Calculated properties

At the HSE level, LaPtSn (P-6m2) shows a cell volume of 74.30 Å³, a number of atoms in the cell of 3 and a volume per atom of 24.77 Å³. At the r2SCAN+rVV10 level, BaSrPb$_2$Sn$_2$ (No. 10) shows a cell volume of 208.9 Å³ and a number of formula units Z of 1. According to PET-OMat-S (machine-learned potential), Lu$_2$CuAu (No. 225) has a cell volume of 330.7 Å³ and a number of atoms in the cell of 16. According to LDA, ReFe$_2$Al (No. 216) has a cell volume of 189.7 Å³ and a number of formula units Z of 4. According to r²SCAN, Sr$_2$MgZn$_3$Si$_4$ (No. 115) has a cell volume of 198.8 Å³ and a number of atoms in the cell of 10. According to PET-OMat-S (machine-learned potential), CuGaW$_2$O$_8$ (No. 15) has a cell volume of 541.7 Å³ and a number of formula units Z of 4. According to GGA-PBE, KFeS$_2$ (No. 15) has a cell volume (Z = 4) of 447.7 Å³ and a volume per atom of 27.98 Å³. According to PET-MAD-S 1.6 (machine-learned potential), W$_2$SiGe$_3$ (No. 38) has a cell volume of 175.1 Å³ and a number of formula units Z of 2. According to GGA-PBEsol, Al$_5$C$_3$P (No. 186) has a cell volume of 236.9 Å³ and a number of formula units Z of 2. At the r2SCAN+rVV10 level, YIn$_2$AlN$_4$ (No. 10) shows a cell volume of 96.98 Å³, a number of formula units Z of 1 and a volume per atom of 12.12 Å³. At the r²SCAN level, HfOSe (P213) shows a cell volume of 195.7 Å³ and a number of atoms in the cell of 12. At the r2SCAN+U+rVV10 level, Sn$_3$VO$_5$ (No. 14) shows a cell volume (Z = 8) of 1035 Å³ and a volume per atom of 14.37 Å³.